{"compound": "rhombohedral Rh6MgCa3B2", "space_group": "R-3m, #166", "method": "DFT-r2SCAN", "unit-cell volume (hexagonal axes) [Å³]": 575.6, "number of formula units Z": 3, "volume per atom [Å³]": 15.99}
{"compound": "Sn2SiGe2", "space_group": "Imm2", "method": "GFN1-xTB (tight binding)", "unit-cell volume [Å³]": 537.0, "number of formula units Z": 4}
{"compound": "trigonal SnTiFeO6", "space_group": "P-31c, #163", "method": "r²SCAN+U+rVV10", "unit-cell volume (Z = 2) [Å³]": 196.4}
{"compound": "monoclinic Ag5Ru2La4", "space_group": "P2/m, #10", "method": "DFT-r2SCAN", "unit-cell volume [Å³]": 268.7, "number of formula units Z": 1}
{"compound": "monoclinic Al2Mg2CaN4", "space_group": "Cm, #8", "method": "DFT-r2SCAN", "unit-cell volume (18 atoms) [Å³]": 215.1, "volume per atom [Å³]": 11.95}
{"compound": "β-PbTeO3", "method": "DFT-r2SCAN", "unit-cell volume [Å³]": 345.0, "number of formula units Z": 4, "volume per atom [Å³]": 17.25}
{"compound": "tetragonal OsK2H5Br", "space_group": "I4mm, #107", "method": "SevenNet-l3i5 (machine-learned potential)", "remark": "not the ground state; doubtful: it relaxed to a cell whose proportions differ from the given one's by over 8%", "unit-cell volume (Z = 2) [Å³]": 359.6, "volume per atom [Å³]": 19.98}
{"compound": "rhombohedral Ta2CCl", "space_group": "R-3m, #166", "method": "DFT-r2SCAN", "unit-cell volume (hexagonal axes) [Å³]": 368.9, "number of formula units Z": 6}
{"compound": "monoclinic LiN3O4·2H2O", "space_group": "C2/c, #15", "method": "r²SCAN+rVV10", "unit-cell volume [Å³]": 515.8, "number of atoms in the cell": 56}
{"compound": "tetragonal Ag2LiNaS2", "space_group": "P-4m2, #115", "method": "r²SCAN+rVV10", "unit-cell volume [Å³]": 113.3, "number of formula units Z": 1, "volume per atom [Å³]": 18.88}
{"compound": "SrICl", "space_group": "Pnma", "method": "DFT-r2SCAN", "unit-cell volume (Z = 4) [Å³]": 376.1, "volume per atom [Å³]": 31.34}
{"compound": "Nb2CN", "space_group": "P4/mmm", "method": "optB88-vdW", "unit-cell volume [Å³]": 44.82, "number of formula units Z": 1}
{"compound": "hexagonal NiZrP", "space_group": "P63/mmc, #194", "method": "DFT-PBEsol", "unit-cell volume [Å³]": 86.51, "number of atoms in the cell": 6}
{"compound": "SnCSi2O8", "space_group": "Pm", "method": "MACE-MPA-0 (machine-learned potential)", "unit-cell volume [Å³]": 139.5, "number of atoms in the cell": 12}
{"compound": "orthorhombic RuTiO4", "space_group": "Cmmm, #65", "method": "PET-OMat-S (machine-learned potential)", "unit-cell volume [Å³]": 129.7, "number of formula units Z": 2}
{"compound": "tetragonal Al2PbS4", "space_group": "P4/nbm, #125", "method": "AM05", "unit-cell volume [Å³]": 322.5, "number of formula units Z": 2, "volume per atom [Å³]": 23.04}